DFT results

| compound | space group | method | result |
|---|---|---|---|
| K3Au2 | Immm | r²SCAN | average QTAIM charge of K 0.72 e; average QTAIM charge of Au -1.08 e |
| Cu9In11Se20 | I-4 | r2SCAN+rVV10 | average QTAIM charge of Cu 0.42 e; average QTAIM charge of In 1.05 e; average QTAIM charge of Se -0.77 e |
| Sr2MgFeO6 | Fm-3m | r2SCAN+U | average QTAIM charge of Sr 1.63 e; average QTAIM charge of Mg 1.76 e; average QTAIM charge of Fe 2.02 e; average QTAIM charge of O -1.17 e |
| CrRh4Pt4 | I4/mmm | r²SCAN | average QTAIM charge of Cr 1.14 e; average QTAIM charge of Rh 0.03 e; average QTAIM charge of Pt -0.31 e |
| Na4CaSi2Te6 | C2 | r2SCAN+rVV10 | average QTAIM charge of Na 0.85 e; average QTAIM charge of Ca 1.48 e; average QTAIM charge of Si 0.79 e; average QTAIM charge of Te -1.08 e |
| Zr2TaIr3 | Immm | r²SCAN | average QTAIM charge of Zr 1.77 e; average QTAIM charge of Ta 1.63 e; average QTAIM charge of Ir -1.72 e |
| Bi3SiO7 | P63 | r²SCAN | average QTAIM charge of Bi 2.05 e; average QTAIM charge of Si 3.29 e; average QTAIM charge of O -1.35 e |
| AlSnSbO6 | P-31c | r²SCAN | average QTAIM charge of Al 2.59 e; average QTAIM charge of Sn 2.65 e; average QTAIM charge of Sb 3.10 e; average QTAIM charge of O -1.39 e |
| Ag2Au3Al | Cmmm | r²SCAN | average QTAIM charge of Ag 0.18 e; average QTAIM charge of Au -0.76 e; average QTAIM charge of Al 1.92 e |
| Ni7Al3 | C2/m | r²SCAN | average QTAIM charge of Ni -0.85 e; average QTAIM charge of Al 1.99 e |
| Gd(IO3)3 | P2_1/c | r²SCAN | average QTAIM charge of Gd 2.32 e; average QTAIM charge of I 2.71 e; average QTAIM charge of O -1.16 e |
| NbRhPtZn | I-4m2 | r²SCAN | average QTAIM charge of Nb 1.47 e; average QTAIM charge of Rh -0.63 e; average QTAIM charge of Pt -1.12 e; average QTAIM charge of Zn 0.28 e |